DFT-r2SCAN gives Ir1 Ru3 (R-3m) a shear modulus of 207 GPa and an E of 518 GPa. r2SCAN+rVV10 shifted to the HSE06 gap gives C₁₀H₁₈O₄ (P-1) a n (λ = 589 nm, E at 50° to b) of 1.51, a principal refractive index at 589 nm (42° from a) of 1.58 and a refractive index n for 589 nm light polarised at 28° to the c axis of 1.64. r2SCAN+rVV10 gives Ac1 Na2 Pm1 Se4 (P2/m) a zz component of the Ac electric-field-gradient tensor in its principal axis system of 8.50 ×10²¹ V/m² and a η_Q(Ac) of 0.61. WC gives Au1 Hg3 Sr2 (Imm2) (lattice fixed to that of Sr₂AuZn₃) a theoretical bandgap of 0.00 eV. DFT-r2SCAN predicts that La3 Rh1 Sn1 (Pnma) has a shear modulus of 19 GPa and an E of 50 GPa. DFT-r2SCAN predicts that O4 Rb2 Zn3 (C2/c) (evaluated at temperature T = 300 K) has a lattice thermal conductivity κ_L of 2.5 W m-1 K-1, a κ_L (isotopically pure) of 2.5 W m-1 K-1, a lattice thermal conductivity including grain-boundary scattering (100 nm grains) of 1.9 W m-1 K-1, a thermal diffusivity α (lattice only) of 1.1 mm²/s, an isochoric heat capacity per unit volume of 2.31 MJ/(m³ K) and a heat-capacity-weighted anharmonic linewidth-to-frequency ratio in percent of 2.6. DFT-HSE06 predicts that H substituting for N in Ca4Pd2N (I4/mmm) (1 in 5) has a N(E) within ~0.4 eV of E_F of 0.385 states/eV per atom. DFT-r2SCAN predicts that As1 Si1 Ti1 (P4/nmm) has a n(Ti 3d) per atom summed over filled states of 3.0, a mean energy of the filled titanium 3d states measured from the Fermi level of -1.83 eV, a n(Si 3p) per atom summed over filled states of 2.9, a n(As 4s) per atom summed over filled states of 1.7, a mean energy of the filled arsenic 4s states measured from the Fermi level of -10.75 eV and a n(As 4p) per atom summed over filled states of 3.5. DFT-r2SCAN gives As2 Ni4 Tb1 (P4₂/mnm) an incompressibility of 161 GPa. DFT-r2SCAN predicts that As12 Ge8 P4 Ta1 Zn7 (P1) has an incompressibility of 71 GPa. RPA@r2SCAN gives Al1 As1 In2 P2 (P-3m1) (remark: doubtful: it includes the strain energy of another functional's geometry) an E_form of -0.17 eV/atom. r2SCAN+rVV10 predicts that Cu1 In2 P1 Se2 (I-4m2) (evaluated at temperature T = 300 K) has a 100 × F_cubic/F_harmonic at classical thermal displacements of 21, a 100 × τ_4ph⁻¹/τ_total⁻¹ for heat-carrying modes of 24 and a percentage contribution of tunneling to thermal conductivity of 1.